- cubic Sc2O3, point defect Cl_O, in the growth that favours it most: r2SCAN with HSE06 band edges E_f(q = +1, E_F = E_VBM) -2.42 eV, E_f(q = 0, E_F = E_VBM) 2.47 eV, E_f(q = -1, E_F = E_VBM) 7.65 eV